Computed values

## YCuZnP2 (P3m1), at 600 K
r2SCAN results
median v$_{g}$ (heat carriers, highest-κ direction): 2.1 km s⁻¹
median lifetime of heat-carrying phonons along the direction of highest thermal conductivity: 5.6 ps

## tetragonal C$_{16}$H$_{6}$O$_{10}$Ti$_{2}$ (I4$_{1}$22), calculated at 300 K
r²SCAN+rVV10 results
median velocity of phonons carrying heat along the worst-conducting direction: 1.6 km s⁻¹

## trigonal NaLiNb$_{2}$O$_{4}$ (P$\bar{3}$m1), calculated at 300 K
r2SCAN results
median v$_{g}$ (heat carriers, highest-κ direction): 3.5 km s⁻¹
median lifetime of heat-carrying phonons along the direction of highest thermal conductivity: 5.4 ps

## YCu3(OH)6Cl3 (P-3m1), at 300 K
r2SCAN results
median group velocity v$_{g}$ of the heat carriers: 2.7 km s⁻¹

## orthorhombic Mg$_{2}$SiSe$_{4}$ (Pnma), calculated at 300 K
r2SCAN results
median velocity of phonons carrying heat along the worst-conducting direction: 1.6 km s⁻¹
median lifetime of heat-carrying phonons along the direction of lowest thermal conductivity: 13 ps

## CdCl2-type NiCl$_{2}$ (R$\bar{3}$m), calculated at 600 K
r²SCAN+U+rVV10 results
median velocity of phonons carrying heat along the worst-conducting direction: 1.6 km s⁻¹
median lifetime of heat-carrying phonons along the direction of lowest thermal conductivity: 11 ps

## monoclinic Mg$_{3}$PtO$_{2}$(BO$_{3}$)$_{2}$ (C2/m), calculated at 300 K
r2SCAN results
median v$_{g}$ (heat carriers, highest-κ direction): 3.2 km s⁻¹
median lifetime of heat-carrying phonons along the direction of highest thermal conductivity: 14 ps

## 1T-ZrTe$_{2}$, calculated at 600 K
r²SCAN+rVV10 results
median velocity of phonons carrying heat along the worst-conducting direction: 1.0 km s⁻¹
median lifetime of heat-carrying phonons along the direction of lowest thermal conductivity: 25 ps